* Fe7PdPt4 in #2: PBEsol unit cell volume 157.0 Å³, number of formula units Z 1, volume per atom 13.08 Å³
* Pb2CsFrF6 in #225: r2SCAN+rVV10 unit cell volume 890.9 Å³, number of atoms in the cell 40, volume per atom 22.27 Å³